With r²SCAN, we obtain for Li7O2 [R-3m] a mean atomic volume of 12 Å³ per atom. With r²SCAN, we obtain for FO4RhS [P-1, no. 2] a static ε_r of 7. With r²SCAN, we obtain for Bi2Mg2Pd [Ibam, no. 72] a Pd 4d PDOS per atom integrated over occupied states of 9.5, a centroid of the occupied Pd 4d PDOS (E_F = 0) of -3.38 eV, a Bi 6s PDOS per atom integrated over occupied states of 1.9, a centroid of the occupied Bi 6s PDOS (E_F = 0) of -10.97 eV, a Bi 6p PDOS per atom integrated over occupied states of 4.0 and a centroid of the occupied Bi 6p PDOS (E_F = 0) of -2.56 eV. With SevenNet-0 (machine-learned potential), we obtain for Ag2GeHgS3Te [Cm, no. 8] ((001) in-plane biaxial strain of +3%, no out-of-plane cell relaxation) a lowest zone-centre optic mode frequency (negative when imaginary) of 23.07 cm^-1. With TM, we obtain for Se3TeTiZr [Cm, no. 8] (4.5 GPa) a D(E) averaged from about 0.2 eV below to about 0.2 eV above E_F of 0.231 states/eV per atom. With r2SCAN+rVV10, we obtain for Rb3SnBiSb2 [Cm] an orbital-resolved DOS at E_F for Sn 5s (eV⁻¹ per Sn atom) of 0.004, an orbital-resolved DOS at E_F for Sn 5p (eV⁻¹ per Sn atom) of 0.019, an orbital-resolved DOS at E_F for Bi 6s (eV⁻¹ per Bi atom) of 0.001, an orbital-resolved DOS at E_F for Bi 6p (eV⁻¹ per Bi atom) of 0.039, an orbital-resolved DOS at E_F for Sb 5s (eV⁻¹ per Sb atom) of 0.007 and an orbital-resolved DOS at E_F for Sb 5p (eV⁻¹ per Sb atom) of 0.050. Calculations on Au4Ge3SiY4 [Cm, no. 8] with vdW-DF3-opt1 yield a D(E) averaged from about 0.4 eV below to about 0.4 eV above E_F of 0.440 states/eV per atom. With r2SCAN and r2SCAN+rVV10, we obtain for Ag2CdGeTe4 [I-4, no. 82] a max. polar LO freq. of 221 cm^-1.